DFT results

Compound, Space group, Theory, Result
Rh2TaGa(111), No. 225, r2SCAN, surface energy per unit area 1.62 J m-2
Ba2AuBi2, No. 12, r2SCAN+rVV10, density of states at the Fermi level 0.074 per eV per atom
Ba9Ca3La4Fe8O30, P1, r2SCAN+U, C11 152 GPa; C12 58.2 GPa; C13 59.5 GPa; C22 183 GPa; C23 72.7 GPa; C33 184 GPa
Pt4Cu3, No. 146, r2SCAN, interband part of Im ε(ω) at a photon energy of 3 eV 12; interband part of Im ε(ω) at a photon energy of 5 eV 5.2